Calculated properties

Compound; Symmetry; Theory; Result
orthorhombic Sn2InBa6; Immm; r2SCAN; N(E_F) including spin-orbit coupling 0.57 per eV per atom
cubic ZnCuPtHf; F-43m; r2SCAN; "N(E_F) including spin-orbit coupling 0.50 per eV per atom; cohesive energy E_c including the spin-orbit interaction 4.73 eV per atom"
tetragonal Zn2Ir4FeGe; P4/mmm; r2SCAN; N(E_F) including spin-orbit coupling 0.19 per eV per atom
tetragonal Pt5CrP; P4/mmm; r2SCAN; "N(E_F) including spin-orbit coupling 0.66 per eV per atom; cohesive energy E_c including the spin-orbit interaction 5.05 eV per atom"
Sr2CuIO6; I4/m; r2SCAN; N(E_F) including spin-orbit coupling 0.10 per eV per atom
TlEu2S3; P-3m1; r2SCAN+rVV10; N(E_F) including spin-orbit coupling 1.21 per eV per atom
monoclinic RuY4Sb; C2/c; r2SCAN; N(E_F) including spin-orbit coupling 0.86 per eV per atom
hexagonal Sn3La5S; P63/mcm; r2SCAN; N(E_F) including spin-orbit coupling 0.50 per eV per atom
orthorhombic Al3Au2PtZr2Hf; Amm2; r2SCAN; N(E_F) including spin-orbit coupling 0.31 per eV per atom
monoclinic SnAu4Ag5; C2/m; r2SCAN; N(E_F) including spin-orbit coupling 0.30 per eV per atom
monoclinic Al2AuCu8; C2/m; r2SCAN; N(E_F) including spin-orbit coupling 0.29 per eV per atom
hexagonal Sn3Rh9Y3As2; P-62m; r2SCAN; N(E_F) including spin-orbit coupling 0.40 per eV per atom
tetragonal Sn2AgCa; P4/mmm; r2SCAN; N(E_F) including spin-orbit coupling 0.40 per eV per atom
Cu8Au2Ge; C2/m; r2SCAN; N(E_F) including spin-orbit coupling 0.31 per eV per atom
orthorhombic IrNi2; Pnma; r2SCAN; "N(E_F) including spin-orbit coupling 1.19 per eV per atom; cohesive energy E_c including the spin-orbit interaction 5.15 eV per atom"
CaPt2Sn; P63/mmc; r2SCAN; N(E_F) including spin-orbit coupling 0.52 per eV per atom
tetragonal PtNi4La2Ge3; P-4m2; r2SCAN; N(E_F) including spin-orbit coupling 0.71 per eV per atom
cubic Bi4Pd3Sr3; I-43d; r2SCAN+rVV10; N(E_F) including spin-orbit coupling 0.64 per eV per atom